Computed values

TeSe in C2/m, monoclinic was studied in r²SCAN+rVV10, where its volume of the unit cell equals 216.7 Å³ and its number of formula units Z equals 4.
Within r2SCAN, Y2InGaAl3N7 in Cm, monoclinic is found to have a cell volume V (Z = 2) of 368.9 Å³.
Within r2SCAN, Ba4Zn3Fe2Si3O16 in P21 is found to have a unit cell volume (56 atoms) of 831.0 Å³.
IrSeF in P3m1 was studied in rev-vdW-DF2, where its unit-cell volume (3 atoms) equals 50.24 Å³ and its volume per atom equals 16.75 Å³.